Q: What does DFT-LDA give for TaCoNi (Cmcm)?
A: The cell volume is 147.1 Å³ and the number of atoms in the cell is 12.

Q: What does GGA-PBEsol give for ordered W0.5Mo0.5Pt (Pmm2)?
A: The cell volume (4 atoms) is 59.88 Å³.

Task: estimate the GGA-PBE result for cubic tripotassium bismuthide (Fm-3m).
Answer: cell volume (Z = 4) 652.0 Å³

Task: estimate the r2SCAN+rVV10 result for AuNbSbTe4 (P3).
Answer: cell volume 1830 Å³ and number of formula units Z 9

Task: estimate the GGA-PBE result for MgZnS2 (Pna21).
Answer: cell volume 346.1 Å³, number of formula units Z 4 and volume per atom 21.63 Å³

Task: estimate the PET-OMat-S (machine-learned potential) result for LiAgAuSn (F-43m).
Answer: cell volume 295.8 Å³ and number of atoms in the cell 16

Task: estimate the r2SCAN+D4 result for HfGeTe4 (Cmc21).
Answer: cell volume (Z = 4) 722.6 Å³

Q: What does r²SCAN give for MgNb2Se4 (Pbcn)?
A: The cell volume is 581.8 Å³ and the number of formula units Z is 4.

Task: estimate the PET-MAD-S 1.6 (machine-learned potential) result for MoSi2-type Hf2Cu (I4/mmm).
Answer: cell volume 110.4 Å³ and number of atoms in the cell 6

Task: estimate the HSE06+D3 result for BiSbSe2Te (P21/m).
Answer: cell volume (10 atoms) 301.4 Å³ and volume per atom 30.14 Å³

Task: estimate the r2SCAN+rVV10 result for Y2GeI2 (R-3m).
Answer: cell volume (hexagonal axes, Z = 3) 488.4 Å³

Q: What does rVV10 give for Mo2WSnS8 (Amm2)?
A: The cell volume (Z = 4) is 965.4 Å³ and the volume per atom is 20.11 Å³.